According to PBEsol, Ni2YP2 [P-3m1, No. 164] has a unit cell volume (Z = 1) of 76.30 Å³ and a volume per atom of 15.26 Å³.
According to r2SCAN+rVV10, InBi3Te4 [Pm, No. 6] has a unit-cell volume (Z = 3) of 812.9 Å³.